Computed values

DFT-r2SCAN run on Cu3PdY2Ge4 [P-4m2, no. 115] finished: reflectance (450 nm) = 52 %, reflectance (550 nm) = 52 %, reflectance (633 nm) = 54 %, reflectance (650 nm) = 55 %
DFT-HSE06 run on UNiCl6 [C2/m, no. 12] finished: calculated band gap = 2.95 eV
r2SCAN+rVV10 with HSE06 band edges run on Ba2TeSe2 [I4/mmm, no. 139], point defect H_{i} finished: zero phonon line (hole capture at charge 0) = 1.11 eV, relaxation energy (hole capture at charge 0) = 0.70 eV, mean phonon energy (hole capture at charge 0) = 42 meV, classical barrier to nonradiative capture (hole capture at charge 0) = 0.06 eV
RPBE run on (0001)-oriented Sn3TlHf35GeC28Sb10 surface [R3, no. 146], slab: large (remark: relaxed again to a c axis 8% longer than its try's) finished: adsorption energy of H by RPBE = -0.08 eV, adsorption energy of OH by RPBE = 0.15 eV, adsorption energy of H less that of OH by RPBE = -0.23 eV
r2SCAN+rVV10 run on Pt(001) on PbF2(111) (fluorite structure) (remark: this method failed a lab check: a work of adhesion's change between two substrates) finished: work of separation = 0.890 J/m², work of adhesion (at most twice the metal's surface energy) = 0.887 J/m², contact angle = 130 degrees
r2SCAN+rVV10 run on TlLiFr2Br6 [Fm-3m, no. 225] finished: highest NQR line (Br) = 118 MHz
DFT-HSE06 run on Rb3ErNb2O8 [P-3m1] (remark: 4f levels left out) finished: calculated least direct gap = 6.07 eV
DFT-HSE06 run on YNi2Cu4 [I4/mmm] finished: lowest optical phonon at the zone centre (negative if imaginary) = 82.12 cm⁻¹
r2SCAN+U run on CuK2Cs4Si2O8 [P42/mnm, no. 136] finished: magnetic moment = 0.06 μB per atom
r2SCAN shifted to the HSE06 gap run on ZnCaSrAsP [Cmc21, no. 36] finished: calculated onset above band gap = 0.29 eV, onset of direct absorption at 10 per μm = 2.72 eV, direct absorption at 589 nm = 2.9 per μm, efficiency of an ideal solar cell 0.5 μm thick by direct absorption = 22.1 %
DFT-r2SCAN run on ZnNi8La3 [R3m, no. 160] finished: resistivity times mean free path along worst axis = 52.9 ×10⁻¹⁶ Ω m²
DFT-HSE06 run on SnB2S4 [Cccm] finished: calculated band gap = 2.35 eV
DFT-r2SCAN run on ZnPd8As2 [Cm, no. 8] finished: electrons per atom (filled shells, Pd 4d) = 9.3, band centre from the Fermi level (filled shells, Pd 4d) = -2.84 eV, electrons per atom (filled shells, Zn 3d) = 10, band centre from the Fermi level (filled shells, Zn 3d) = -7.00 eV, electrons per atom (filled shells, As 4s) = 1.6, band centre from the Fermi level (filled shells, As 4s) = -12.08 eV
r2SCAN+rVV10 run on tetragonal CuBS2(101) grown on cubic Bi4Ge3O12(110) finished: work of separation = 0.98 J/m², shortest distance across = 1.91 Å, interface dipole = -0.15 eV
DFT-r2SCAN run on (110)-oriented Sn5Li2 surface [P4/mbm, no. 127], terminated by 2 Sn, with Li beneath finished: work function = 3.95 eV
HSE06+SOC run on BiTe2 [C2/m, no. 12], holes finished: Seebeck coefficient at 300 K (doping 1e+18 per cm³) = 316 μV/K, Seebeck coefficient at 300 K (doping 1e+19 per cm³) = 181 μV/K, Seebeck coefficient at 300 K (doping 1e+20 per cm³) = 88 μV/K, Seebeck coefficient at 300 K (doping 1e+21 per cm³) = 40 μV/K